Computed values

With DFT (PBEsol), we obtain for monoclinic CdZnAl$_{4}$O$_{8}$ [No. 8] a volume of the conventional unit cell of 287.2 Å³ and a number of formula units Z of 2. Calculations on WC-type HfS [No. 187] with MACE-MPA-0 (machine-learned potential) yield a unit cell volume (Z = 1) of 34.32 Å³. With CHGNet 0.3.0 (machine-learned potential), we obtain for MnP-type VS a unit cell volume (Z = 4) of 108.0 Å³ and a volume per atom of 13.50 Å³. With DFT (PBEsol), we obtain for Pb4Sn4S2Te5Se [P2/m] a volume of the unit cell of 473.5 Å³, a number of atoms in the cell of 16 and a volume per atom of 29.60 Å³. With r2SCAN meta-GGA, we obtain for tetragonal TiMoHfO$_{9}$ [No. 99] a volume of the conventional unit cell (12 atoms) of 180.7 Å³. With r²SCAN+U, we obtain for monoclinic Co$_{2}$F$_{5}$ [No. 8] a unit cell volume of 174.0 Å³, a number of formula units Z of 2 and a volume per atom of 12.43 Å³. With vdW-DF-cx, we obtain for rhombohedral Sn$_{2}$S$_{3}$ [No. 166] a unit cell volume (hexagonal axes) of 340.4 Å³ and a number of formula units Z of 3. Calculations on cubic Ba$_{2}$ScInO$_{6}$ [No. 225] with r2SCAN meta-GGA yield a unit cell volume of 594.8 Å³, a number of formula units Z of 4 and a volume per atom of 14.87 Å³. With MACE-MPA-0+D3(BJ) (machine-learned potential), we obtain for trigonal ordered SnS$_{1.25}$Se$_{0.75}$ [No. 156] a cell volume V of 284.4 Å³, a number of atoms in the cell of 12 and a volume per atom of 23.70 Å³. With DFT-LDA, we obtain for Ge2SeTe [R-3m] a volume of the conventional unit cell (hexagonal axes) of 555.9 Å³, a number of formula units Z of 6 and a volume per atom of 23.16 Å³. Calculations on InAlPSb [R3m] with DFT (PBE) yield a volume of the conventional unit cell (hexagonal axes) of 338.1 Å³ and a number of formula units Z of 3. Calculations on KCuC2 [P42/mmc] with r2SCAN meta-GGA yield a unit cell volume (8 atoms) of 180.0 Å³ and a volume per atom of 22.50 Å³.